Computed values

Compound  Symmetry  Method  Result
K2Ti3O7  P21/m  DFT-r2SCAN  unit cell volume (24 atoms) 320.4 Å³
Cu2Au2InSb  Imm2  DFT-r2SCAN  unit cell volume 216.4 Å³; number of formula units Z 2
C6H8Cl2N2Pd  No. 13  r²SCAN+rVV10  cell volume V 424.0 Å³; number of formula units Z 2; volume per atom 11.16 Å³
CuInHf2O6  No. 146  MACE-MPA-0 (machine-learned potential)  unit cell volume (hexagonal axes, Z = 3) 383.4 Å³
Pb2SbCl  No. 156  DFT-PBE  unit cell volume (4 atoms) 151.0 Å³
Sc4GeS2  No. 63  r²SCAN+rVV10  cell volume V 539.0 Å³; number of formula units Z 4
MgPt2Al  No. 123  DFT-PBEsol  unit-cell volume (Z = 1) 59.45 Å³
YScB2N4  No. 10  DFT-PBE  cell volume 81.27 Å³; number of formula units Z 1; volume per atom 10.16 Å³
Y3PdNiCuGa3  No. 174  DFT-PBEsol  unit cell volume (9 atoms) 163.3 Å³
Mg4IrPdIn2  P-6m2  vdW-DF3-opt1  cell volume 154.5 Å³; number of atoms in the cell 8; volume per atom 19.31 Å³
Cs2KCl3  No. 164  DFT-HSE06  volume of the unit cell 236.6 Å³; number of formula units Z 1; volume per atom 39.44 Å³
(H3O)4HfNbF12  No. 2  r²SCAN+rVV10  unit cell volume (30 atoms) 299.4 Å³; volume per atom 9.980 Å³
ZrNiGe2  P4/nmm  DFT-r2SCAN  unit cell volume 129.3 Å³; number of atoms in the cell 8
Sr3Al2In4  No. 12  HISS  volume of the conventional unit cell (18 atoms) 522.8 Å³
Y5Sn3  P63/mcm  RPBE  unit cell volume (Z = 2) 471.8 Å³; volume per atom 29.49 Å³
CoRu3Ga4  No. 123  DFT-r2SCAN  unit cell volume 104.6 Å³; number of atoms in the cell 8; volume per atom 13.08 Å³
C16H14O4  No. 2  r²SCAN+rVV10  unit cell volume 576.0 Å³; number of atoms in the cell 68; volume per atom 8.470 Å³
Rb2HfTeO6  No. 225  DFT-r2SCAN  unit cell volume 532.8 Å³; number of formula units Z 4
Re4S2Se3Te3  No. 156  rVV10  unit-cell volume 265.3 Å³; number of formula units Z 1
rock-salt ScAs  Fm-3m  DFT-r2SCAN  unit cell volume (8 atoms) 164.1 Å³
RhSnSbO6  No. 65  DFT-r2SCAN  unit cell volume 413.6 Å³; number of atoms in the cell 36
ZnBe2S3  No. 9  DFT-r2SCAN  unit-cell volume (24 atoms) 383.8 Å³
PbSrTi2O6  No. 99  DFT-PBEsol  unit-cell volume (Z = 1) 120.0 Å³
antimony arsenide  No. 160  r²SCAN+D4  unit cell volume (hexagonal axes, Z = 3) 155.6 Å³; volume per atom 25.93 Å³